Simulation summary

Q: What does r2SCAN with HSE06 band edges give for Mg incorporated on the Er sublattice in monoclinic sodium erbium oxide NaErO₂ (C2/c) (on the 4e position, fractional coordinates 0, 0.31, 0.25) (remark: further charges may be stable)?
A: The unpaired electrons outside 4f shells (charge 0) is 1 and the unpaired electrons outside 4f shells (charge -1) is 0.00.